We ran r2SCAN with spin-orbit coupling, by independent particles and with the shift to HSE06's gap on trigonal Ga₅As₅H₅I₂BrCl₂ (P3m1) (gap: HSE06, wavelength: 589, thickness: 500) (remark: rough) and found that its α at 589 nm with spin–orbit interaction is 1.83 per μm.